DFT results

At the r²SCAN+rVV10 shifted to the HSE06 gap level, PdK3Cl5 (space group P4/mbm, tetragonal) shows a long-wavelength index of refraction of 1.74, an ion-clamped dielectric constant of 3.02, a n(589 nm) of 1.78, a birefringence Δn at long wavelengths of 0.082, a birefringence value (Δn) at λ = 589 nm of 0.097 and a V-number of 21. According to r²SCAN + spin-orbit coupling, SbSiTe3 (space group R-3, rhombohedral) (remark: The undoped crystal's own electrons and holes change the coefficient by 10 μV/K or more up to 10¹⁸ per cm³ at 600 K and up to 10¹⁹ at 900 K, and the second set's often at heavier doping and lower temperature too. Those values hang on the gap, and on giving electrons and holes the same relaxation time. r2SCAN usually makes a gap too narrow. HSE06 gives these bands a gap of 0.66 eV) has an intrinsic S at 300 K of -492 uV/K, an intrinsic S at 600 K of -193 uV/K and an intrinsic S at 900 K of -73 uV/K. At the r2SCAN meta-GGA level, AlBiF6 (space group R-3, rhombohedral) shows a nearest-neighbour bond length d(Al–F) of 1.81 angstrom and a nearest-neighbour bond length d(Bi–F) of 2.28 angstrom. At the r2SCAN meta-GGA level, ZnNi2Si (space group Fm-3m, cubic) shows an ε_2^inter(3 eV) of 12 and an ε_2^inter(5 eV) of 9.1. At the r2SCAN meta-GGA level, AlGa2Fe (space group P6_3/mmc, hexagonal) shows a V/N of 14.3 Å³ per atom. At the r2SCAN meta-GGA level, a Pt dopant on a Sn site (Pt_Sn) in D019 SnTi3 (space group P6_3/mmc, hexagonal) (with 5.56% platinum) shows an a of 5.869 angstrom, a c-axis lattice parameter of 4.753 angstrom, an average bond length at the dopant site (12 nearest neighbors) of 2.879 angstrom and a change in average atomic volume of -0.586 %. According to HSE06 hybrid DFT, ZnCu2GeS3Te (space group P1, triclinic) (pressure: 2 GPa) has a V/N of 20.2 Å³ per atom. At the r2SCAN meta-GGA level, Ga2Pt3Ni3 (space group Pmmm, orthorhombic) shows a 3d-projected electron count per Ni site in the occupied bands of 8.8, an occupied Ni 3d band center relative to the Fermi level of -1.73 eV, a 5d-projected electron count per Pt site in the occupied bands of 9.0, an occupied Pt 5d band center relative to the Fermi level of -3.76 eV, a 4s-projected electron count per Ga site in the occupied bands of 1.3 and an occupied Ga 4s band center relative to the Fermi level of -7.26 eV. According to r2SCAN meta-GGA, Ba2Pt6ZnB (space group R-3m) has a density of states at the Fermi level with spin-orbit coupling of 0.37 per eV per atom. According to r²SCAN+rVV10, C10H14Cl2N4O7P2 (space group C2/c, monoclinic) has a ΔH_f of -0.67 eV atom⁻¹. According to r2SCAN meta-GGA, ZnIr2W (space group P4/mmm, tetragonal) has an elastic constant C11 of 532 GPa, an elastic constant C12 of 130 GPa, an elastic constant C13 of 198 GPa, an elastic constant C33 of 350 GPa, an elastic constant C44 of 167 GPa and an elastic constant C66 of 117 GPa. At the r2SCAN meta-GGA level, La4CNF2 (space group P2/m, monoclinic) shows a V_zz(C) of 0.34 ×10²¹ V/m², a carbon electric field gradient (EFG) asymmetry parameter of 0.07, a V_zz(N) of 0.45 ×10²¹ V/m², a nitrogen electric field gradient (EFG) asymmetry parameter of 0.63, a magnitude of the N quadrupole coupling constant of 0.220 MHz and a max. NQR freq. (N) of 0.200 MHz. According to r2SCAN meta-GGA, PtIrFeTa (space group Pmmm, orthorhombic) (remark: metallic, and in good metals electrons carry most of the heat) has a K/μ of 1.85, a compressional wave velocity of 5.03 km/s, a transverse acoustic velocity of 2.82 km/s, an average elastic wave velocity v_m of 3.14 km/s, a T_Debye of 383 K and an amorphous limit of the lattice thermal conductivity of 1.0 W/m·K. When AgInSe2 (I-42d) is measured, the band gap is 1.24 eV (chalcopyrite, 300 K) and the band gap is 1.18 eV. According to HSE06 hybrid DFT, chalcopyrite AgInSe2 (space group I-42d) has a calculated minimum vertical gap between the valence and conduction bands of 0.92 eV and a calculated E_g (with SOC) of 0.86 eV. At the r2SCAN meta-GGA level, BaLuHO2 (space group P3221) shows a nearest-neighbour bond length d(Lu–O) of 2.10 angstrom, a nearest-neighbour bond length d(Lu–H) of 2.25 angstrom and a nearest-neighbour bond length d(Ba–O) of 2.72 angstrom. At the r2SCAN meta-GGA level, the (111) surface of Ba2TiIrO6 (space group Fm-3m) (ending in half a plane of Ir over BaO3) shows a work function φ of 3.78 eV.